First-principles data

1. monoclinic C10H10Cl2CoN2O2 [C2/c]: r2SCAN+rVV10 N-site Vzz -3.58 ×10²¹ V/m², EFG asymmetry parameter η at the N site 0.47, abs(CQ) for N 1.77 MHz, highest-frequency N NQR line 1.54 MHz, Co-site Vzz -1.51 ×10²¹ V/m², EFG asymmetry parameter η at the Co site 0.52